Computed values

With EAM (force field), we obtain for Ni5Ag in P4/mmm, No. 123 a volume of the unit cell of 72.77 Å³ and a number of atoms in the cell of 6. Calculations on La2VNiO6 in R-3, No. 148 with MACE-MPA-0 (machine-learned potential) (remark: not the ground state) yield a volume of the unit cell (hexagonal axes, 30 atoms) of 368.1 Å³ and a volume per atom of 12.27 Å³. Calculations on Rb2SnGeBr6 in P4/mmm, No. 123 with PET-OMAD-S+D3(BJ) (machine-learned potential) yield a volume of the unit cell of 335.9 Å³ and a number of atoms in the cell of 10. With DFT-r2SCAN, we obtain for Os2Al in I4/mmm a volume of the unit cell (Z = 2) of 82.08 Å³. With DFT-PBEsol, we obtain for Ca3AsN in Im-3, No. 204 a volume of the unit cell (40 atoms) of 833.6 Å³. With DFT-r2SCAN, we obtain for Li2O2 in Pnnm, No. 58 a volume of the unit cell (Z = 2) of 71.04 Å³. With DFT-r2SCAN, we obtain for HfTa2Si2 in P4/mbm, No. 127 a volume of the unit cell (Z = 2) of 162.2 Å³. With PET-OMat-S (machine-learned potential), we obtain for Co3CuAl4 in P2/m, No. 10 a volume of the unit cell of 97.76 Å³, a number of formula units Z of 1 and a volume per atom of 12.22 Å³. Calculations on Ca2PdPtIn12 in I4/mmm, No. 139 with optPBE-vdW yield a volume of the unit cell (Z = 2) of 856.6 Å³ and a volume per atom of 26.77 Å³. Calculations on Bi2S2Te in R-3m, No. 166 with r2SCAN+D3(BJ) yield a volume of the unit cell (hexagonal axes, Z = 3) of 432.2 Å³ and a volume per atom of 28.81 Å³. With MACE-MPA-0 (machine-learned potential), we obtain for Pd3In in Pm-3m a volume of the unit cell of 67.20 Å³ and a number of formula units Z of 1. With DFT-PBE, we obtain for CeZrRe3Ru in P-3m1, No. 164 a volume of the unit cell (12 atoms) of 217.2 Å³.